Computed values

formula; space group; method; DOS at the Fermi level [per eV per atom]
Ir2Si2Sr; No. 129; r2SCAN; 0.40
V8Al3; C2/m; r2SCAN; 0.85
Cs2O12PaW3; No. 166; r2SCAN; 0.37
Bi12Pd4Sr; No. 204; r2SCAN+rVV10; 0.52
ScTiZn2; Fm-3m; r2SCAN; 0.46
Bi2ZnFeO6; P4mm; r2SCAN+U; 0.064
In2Mg6Ni; No. 189; r2SCAN; 0.38
Ge3HfIr3Sc2; No. 38; r2SCAN; 0.37
Mg6Sc2Zr; No. 191; r2SCAN; 0.90
CoPtSi4Y2; No. 38; r2SCAN; 0.41
LaO8Rh4; No. 166; r2SCAN; 0.12
Mg2Pd3Pt3; No. 47; r2SCAN; 1.04
Ga3La5; No. 140; r2SCAN; 0.91
Zr3CBi; Cmmm; r2SCAN; 0.63
BaP2Pd3; No. 12; r2SCAN; 0.51
Au5GeSb4; No. 139; r2SCAN; 0.46
Ru2Y3; No. 176; r2SCAN; 0.60
AuCaLaSi3; No. 69; r2SCAN; 0.38
HoFeSi; P4/nmm; r2SCAN; 0.34
BaPt2Sb2; No. 11; r2SCAN; 0.54
Ir3MnRh12; No. 123; r2SCAN; 1.07
Nb4Ta5V; No. 123; r2SCAN; 1.22
CoMn3Ni12; No. 123; r2SCAN; 0.63
TaTe3; Cmcm; r2SCAN+rVV10; 0.43
GeHfIr; No. 62; r2SCAN; 0.58
Br8RbTi2; No. 2; r2SCAN+U+rVV10; 0.87
PtTaV2; No. 131; r2SCAN; 0.84
B2MoTi; No. 26; r2SCAN; 0.16
Ni3Bi2Se2; C2/m; r2SCAN; 0.31
La6Pd2N; P21/c; r2SCAN; 0.90
AgGa4Rh5; No. 123; r2SCAN; 0.27
ordered Sr2.5Ca0.5Zn2; No. 123; r2SCAN; 0.77